Computed values

With isotropic Eliashberg theory in PBEsol, we obtain for La2Y in P63/mmc, hexagonal an isotropic Eliashberg T_c of 9.4 K.

With r2SCAN+rVV10 with HSE06 band edges, we obtain for a ScRh3(111) contact to CaS(100), lattice match 2 (remark: this method failed a lab check: a barrier's change between two metals on one substrate) a φ_Bn of 0.594 eV and a φ_Bp of 2.80 eV.